First-principles data

[r2SCAN] orthorhombic Ru2MgP [Cmcm, No. 63]: energy above the convex hull = 14 meV per atom, atomization energy per atom = 4.93 eV/atom, density of states at the Fermi energy = 0.43 per eV per atom, bare linear specific-heat coefficient γb = 4.08 mJ/(mol K²), calculated density = 7.48 g/cm^3